Simulation summary

B2PAs (space group P-4m2) | DFT (LDA) | volume of the unit cell (4 atoms) 50.04 Å³
RbIrTcF6 (space group F-43m) | DFT-r2SCAN | unit-cell volume 617.8 Å³ | number of formula units Z 4
Ga4AlP3Sb2 (space group R3m) | DFT-PBEsol | unit-cell volume (hexagonal axes) 701.5 Å³ | number of atoms in the cell 30 | volume per atom 23.38 Å³
Cd8S6TeSe (space group Pm) | DFT-r2SCAN | unit cell volume (16 atoms) 431.7 Å³
SrCd2Sb2 (space group P-3m1) | r2SCAN+rVV10 | unit cell volume 151.1 Å³ | number of formula units Z 1
ZrReSn2S8 (space group C2/m) | DFT-r2SCAN | volume of the conventional unit cell (Z = 2) 556.6 Å³
ScAl2GaN4 (space group Pmm2) | DFT-r2SCAN | unit cell volume 92.81 Å³ | number of formula units Z 1 | volume per atom 11.60 Å³
TaPtS4 (space group P2/m) | rev-vdW-DF2 | cell volume (Z = 1) 118.5 Å³
Al3As2Sb (space group I-4m2) | PET-OMat-S+D3(BJ) (machine-learned potential) | unit cell volume (12 atoms) 297.5 Å³
BaY2O2 (space group I4/mmm) | SevenNet-0 (machine-learned potential) (remark: doubtful: it relaxed to a cell whose proportions differ from the given one's by over 8%) | unit cell volume (10 atoms) 265.9 Å³
LuGeTe3 (space group P-31m) | r2SCAN+rVV10 | volume of the conventional unit cell (Z = 2) 326.5 Å³
LiNbRuSi (space group F-43m) | DFT-HSE06 | volume of the unit cell (16 atoms) 214.0 Å³ | volume per atom 13.38 Å³